1. Sn in Cu: DFT-r2SCAN rate of change of γ_SF with solute content -6.47 mJ/m² per at.%, stacking fault energy (SFE) of the pure host 51.1 mJ/m², ΔV per solute atom 10.6 Å³